DFT results

PtAu (space group P4/mmm) by r²SCAN → cell volume V (Z = 1) 32.74 Å³, volume per atom 16.37 Å³
ErPS (space group Pnma) by r²SCAN → unit cell volume 463.0 Å³, number of formula units Z 8
Sc3Zr3VBi2 (space group P-62m) by HSE12 → unit cell volume 203.4 Å³, number of formula units Z 1
TiTaO4 (space group Cmmm) by WC → unit cell volume (12 atoms) 133.0 Å³
Ru2Pt (space group I4/mmm) by MACE-MPA-0 (machine-learned potential) → unit cell volume 87.43 Å³, number of atoms in the cell 6
ordered Hf0.5Zr0.5WGe (space group I4mm) by r²SCAN+SOC → unit-cell volume (12 atoms) 211.6 Å³
Na2ThCl6 (space group P4_2/mnm) by HSE06 → conventional cell volume (18 atoms) 540.9 Å³
CaCdSn (space group P6_3mc) by vdW-DF-cx → unit cell volume (Z = 2) 154.4 Å³
Ba6HfTiO10 (space group I-42m) by PBE+U → volume of the conventional unit cell 675.5 Å³, number of formula units Z 2, volume per atom 18.76 Å³
CmFe2 (space group Fd-3m) by r²SCAN → conventional cell volume 401.5 Å³, number of atoms in the cell 24
AuAlS2 (space group I-42d) by LDA → cell volume 320.8 Å³, number of formula units Z 4
CoNi (space group P-3m1) by EAM (force field) → conventional cell volume 42.42 Å³, number of atoms in the cell 4, volume per atom 10.60 Å³
BiTaO4 (space group P2/c) by MACE-MPA-0 (machine-learned potential) → unit cell volume (12 atoms) 167.7 Å³, volume per atom 13.98 Å³
W2CoPt5 (space group Amm2) by EAM (force field) → volume of the conventional unit cell (Z = 2) 245.8 Å³, volume per atom 15.36 Å³
wurtz-stannite Ag2CdGeS4 by r²SCAN → unit cell volume 367.6 Å³, number of formula units Z 2
Cs2TlTaS4 (space group Aem2) by r²SCAN+rVV10 → conventional cell volume (Z = 4) 1060 Å³
ScSbSe3 (space group P2_1/m) by PET-OMAD-S+D3(BJ) (machine-learned potential) → unit cell volume 240.6 Å³, number of formula units Z 2
MgHf(SO4)3 (space group R3c) by r²SCAN → cell volume (hexagonal axes, Z = 6) 1478 Å³, volume per atom 14.49 Å³
antifluorite Rb2Se (space group Fm-3m) by LAK → unit cell volume (12 atoms) 518.5 Å³
ordered In0.75Al0.25P0.5Sb0.5 (space group Cmm2) by MACE-MPA-0 (machine-learned potential) → volume of the conventional unit cell 469.6 Å³, number of atoms in the cell 16
Rh5Ni3 (space group Cmmm) by MACE-MPA-0 (machine-learned potential) → volume of the unit cell 211.0 Å³, number of atoms in the cell 16
Ti2Al3 (space group P4/m) by r²SCAN → conventional cell volume (Z = 2) 159.0 Å³
NaMg4LaBi4 (space group P2/m) by BLYP+D3 → volume of the unit cell 305.0 Å³, number of formula units Z 1
Zr2NbCN2 (space group Pm) by rVV10 → unit cell volume 79.01 Å³, number of atoms in the cell 6, volume per atom 13.17 Å³
Hf2TiC3 (space group I4/mmm) by r²SCAN → volume of the conventional unit cell 141.2 Å³, number of atoms in the cell 12
Ti2ZrS4Se2 (space group P3m1) by optPBE-vdW → cell volume (Z = 1) 199.4 Å³, volume per atom 22.15 Å³
Zn2SSe (space group R-3m) by PBE → cell volume (hexagonal axes) 214.8 Å³, number of formula units Z 3
KVF3 (space group P63/mmc) by PBE → volume of the conventional unit cell 158.4 Å³, number of formula units Z 2, volume per atom 15.84 Å³
TaBGe2 (space group P3m1) by SCAN → cell volume 66.95 Å³, number of formula units Z 1
CdZnTe2 (space group P3m1) by MACE-MPA-0 (machine-learned potential) → unit cell volume (4 atoms) 133.0 Å³, volume per atom 33.24 Å³
LiBiF6 (space group P312) by HISS → cell volume (Z = 1) 106.4 Å³
AgAlTe2 (space group I-42d) by r²SCAN+rVV10 → unit cell volume 483.7 Å³, number of formula units Z 4